Compound & Space group & Method & Remark & Result \\
\hline
cubic dinickel orthosilicate (Ni2SiO4) & No. 227 & PBE+D3 & D3 may have made this false & cell volume V (Z = 8) 527.0 Å³; volume per atom 9.410 Å³ \\
AgAl3 & P2/c & DFT (r2SCAN) & - & conventional cell volume (Z = 2) 130.9 Å³ \\
NaSr2LiCl6 & R3 & vdW-DF2 & - & conventional cell volume (hexagonal axes) 838.4 Å³; number of formula units Z 3 \\
orthorhombic Hf3GeO8 & No. 47 & hybrid DFT (HSE06) & - & volume of the conventional unit cell (Z = 1) 141.9 Å³ \\
Nb2CuAg3 & P-6m2 & hybrid DFT (HSE06) & - & cell volume V (6 atoms) 98.12 Å³ \\
cubic NaLiSe & No. 216 & PET-OMat-S (machine-learned potential) & - & unit cell volume 273.4 Å³; number of formula units Z 4; volume per atom 22.78 Å³ \\
tetragonal PtRh2O4 & No. 141 & DFT (r2SCAN) & - & conventional cell volume (Z = 4) 314.4 Å³; volume per atom 11.23 Å³ \\
trigonal NiCuAl2 & No. 156 & rSCAN & - & volume of the unit cell 52.30 Å³; number of atoms in the cell 4 \\
tetragonal MgMnFeS3 & No. 129 & r2SCAN+rVV10 & - & cell volume V (Z = 4) 420.5 Å³ \\
hexagonal RuGe & No. 191 & DFT-PBEsol & - & unit-cell volume 98.14 Å³; number of formula units Z 3 \\
hexagonal U2AlC & No. 194 & DFT (r2SCAN) & - & unit cell volume 141.2 Å³; number of formula units Z 2; volume per atom 17.65 Å³ \\
hexagonal Ba2IrPtBr & No. 187 & r2SCAN+rVV10 & - & unit-cell volume (Z = 1) 151.2 Å³ \\